Calculated properties

CoNiPd2 in P2/m | EAM (force field) | conventional cell volume (Z = 1) 52.81 Å³
V₅Pt₄₆Au₁₂ in C2/m | LDA | cell volume (Z = 2) 1872 Å³
Sc₄CN₃ in Pm-3m | MACE-MPA-0 (machine-learned potential) | unit cell volume 95.95 Å³ | number of atoms in the cell 8
Sc₈C₂TeSeS₂ in C2/m | PBEsol | volume of the unit cell (28 atoms) 564.7 Å³
HgF in I4/mmm | LDA | cell volume (8 atoms) 136.1 Å³ | volume per atom 17.01 Å³
InGa3BBi5 in R3m | HSE03 | unit cell volume (hexagonal axes, 30 atoms) 933.2 Å³
Bi₃O₄Br in P4/mmm | r2SCAN+D4 | conventional cell volume 143.5 Å³ | number of formula units Z 1 | volume per atom 17.94 Å³
LiIrF₆ in R-3 | PBEsol | cell volume (hexagonal axes, 24 atoms) 312.5 Å³
Ca₅Ag₂Au₂ in Cmce | r2SCAN | unit-cell volume (Z = 4) 981.4 Å³
W2MoO9 in P4/mmm | PBEsol | conventional cell volume (12 atoms) 164.9 Å³
CsFeMoF₆ in C2 | r2SCAN+U | unit-cell volume 806.4 Å³ | number of formula units Z 4
ZrVO₄ in P2₁/c | r2SCAN+U | volume of the unit cell (12 atoms) 135.5 Å³
Mg₂CrN₃ in Cmc2₁ | r2SCAN | unit cell volume (Z = 4) 280.8 Å³ | volume per atom 11.70 Å³
CdHgZn2S4 in P3m1 | PBEsol | unit cell volume (8 atoms) 176.3 Å³
NiPt in P-1 | r2SCAN | unit cell volume (12 atoms) 159.0 Å³
CdInGaO₄ in Imma | PBE | unit cell volume (Z = 4) 367.2 Å³